ordered In0.5Ga0.5As0.5P1.5 (P3m1) was studied in PET-OMAD-S (machine-learned potential), where its lowest zone-centre optic mode frequency (negative when imaginary) equals 58.30 1/cm.

Ga2InAs2Sb (I-4m2) was studied in GGA-PBEsol, where its lowest zone-centre optic mode frequency (negative when imaginary) equals 52.14 1/cm.

Within GGA-PBEsol, TiNbCN (Pmm2) is found to have a lowest zone-centre optic mode frequency (negative when imaginary) of 134.5 1/cm.

NbRuRhAl (P4mm) was studied in GGA-PBEsol, where its lowest zone-centre optic mode frequency (negative when imaginary) equals 134.3 1/cm.

In2AlPAs2 (I-4m2) was studied in SevenNet-0 (machine-learned potential), where its lowest zone-centre optic mode frequency (negative when imaginary) equals 68.09 1/cm.

InAlSb2 (P-4m2) (-0.75% biaxial strain in the (001) plane) was studied in GGA-PBEsol, where its lowest zone-centre optic mode frequency (negative when imaginary) equals 45.22 1/cm, its isotropic average of the lattice thermal conductivity tensor at room temperature equals 12.84 W/m-K, its κ_ph(300 K) perpendicular to the c axis equals 13.79 W/m-K, its c-axis component of the lattice thermal conductivity tensor at room temperature equals 10.94 W/m-K and its orientation-averaged phonon thermal conductivity at room temperature for isotopically pure material equals 12.93 W/m-K.

Within GGA-PBEsol, cubic YSn3 is found to have a lowest zone-centre optic mode frequency (negative when imaginary) of 75.07 1/cm, an electron-phonon coupling constant λ of 0.977 and an electronic mean free path ℓ at room temperature of 4.713 nm.

cubic perovskite caesium calcium bromide was studied in GGA-PBEsol, where its lowest zone-centre optic mode frequency (negative when imaginary) equals 28.32 1/cm.

Within r²SCAN, Ta3Ru2Al (P4/mmm) is found to have a lowest zone-centre optic mode frequency (negative when imaginary) of 74.27 1/cm.

zircon-type lutetium orthophosphate (I41/amd) (at 3 GPa) was studied in PET-OMAD-S (machine-learned potential), where its lowest zone-centre optic mode frequency (negative when imaginary) equals 67.37 1/cm.

RhCuAl2 (Fm-3m) was studied in GGA-PBEsol, where its lowest zone-centre optic mode frequency (negative when imaginary) equals 135.0 1/cm and its electronic mean free path ℓ at room temperature equals 9.155 nm.

As measured, KNbO3 (orthorhombic, Amm2) at ambient pressure has a thermal conductivity of 4 W/(m K). Within GGA-PBEsol, rhombohedral KNbO3 (R3m) (at 6 GPa) is found to have a lowest zone-centre optic mode frequency (negative when imaginary) of 151.0 1/cm, an isotropic average of the lattice thermal conductivity tensor at room temperature of 9.968 W/m-K, a κ_ph(300 K) perpendicular to the c axis of 9.862 W/m-K, a c-axis component of the lattice thermal conductivity tensor at room temperature of 10.18 W/m-K and an orientation-averaged phonon thermal conductivity at room temperature for isotopically pure material of 10.02 W/m-K.